First-principles data

Task: estimate the r²SCAN result for Ta4CN3 (space group No. 35).
Answer: volume of the conventional unit cell (Z = 2) 174.7 Å³

Q: What does MACE-MPA-0 (machine-learned potential) give for Sc2Pt4AlGe (space group Amm2)?
A: The volume of the unit cell is 269.2 Å³, the number of formula units Z is 2 and the volume per atom is 16.82 Å³.

Task: estimate the PBE+D3(BJ) result for Sr4BiSb (space group No. 42).
Answer: unit cell volume (24 atoms) 899.9 Å³

Q: What does GGA-PBEsol give for RbLiTe (space group No. 129)?
A: The cell volume is 188.2 Å³ and the number of atoms in the cell is 6.

Task: estimate the r2SCANh result for Ag2SnSeSTe (space group No. 9).
Answer: unit cell volume 682.2 Å³, number of atoms in the cell 24 and volume per atom 28.42 Å³

Task: estimate the GGA-PBEsol result for AgSbTe (space group No. 15) (remark: doubtful: two programs disagree under PBEsol).
Answer: volume of the conventional unit cell 641.9 Å³ and number of atoms in the cell 24

Task: estimate the GGA-PBE result for Ba2ZnF6 (space group No. 164).
Answer: unit cell volume (9 atoms) 136.2 Å³

Task: estimate the r²SCAN result for Ca4LaC2 (space group I4/mmm).
Answer: unit cell volume 441.0 Å³, number of atoms in the cell 14 and volume per atom 31.50 Å³